Calculated properties

[PBE+D3] BaSr3F8 (C2/m): unit cell volume = 425.6 Å³, number of formula units Z = 2
[PBE] ScGaAl2 (P4/mmm): unit cell volume (4 atoms) = 68.72 Å³
[HSE06] orthorhombic CsRbNa2Ti2O6 (Amm2, No. 38): unit cell volume = 371.4 Å³, number of formula units Z = 2
[vdW-DF2] anatase TiO2 (I41/amd): unit cell volume = 146.6 Å³, number of formula units Z = 4, volume per atom = 12.21 Å³
[PBE] WReO6 (P4/mmm): unit cell volume = 109.7 Å³, number of formula units Z = 1
[r²SCAN+rVV10] C26H20B2Br2N4O4 (P-1): unit cell volume = 600.3 Å³, number of formula units Z = 1, volume per atom = 10.35 Å³
[BEEF-vdW] monoclinic Pb7Bi4Se13 (C2/m, No. 12): unit cell volume (Z = 2) = 1505 Å³
[PET-MAD-S 1.6 (machine-learned potential)] cubic BaSrNiSbO6 (F-43m, No. 216): unit cell volume (Z = 4) = 501.6 Å³, volume per atom = 12.54 Å³
[r2SCAN] monoclinic YAsOSe2 (P2/c, No. 13): unit cell volume (Z = 4) = 440.8 Å³, volume per atom = 22.04 Å³
[r²SCAN+D3(BJ)] rhombohedral Li4ZnN2 (R-3m, No. 166): unit cell volume (hexagonal axes, Z = 3) = 212.1 Å³
[r2SCAN] monoclinic Cs3NiS3 (C2/m, No. 12): unit cell volume = 961.0 Å³, number of atoms in the cell = 28, volume per atom = 34.32 Å³
[PBEsol] monoclinic Ta2Nb4O15 (Cm, No. 8): unit cell volume (Z = 2) = 534.6 Å³, volume per atom = 12.73 Å³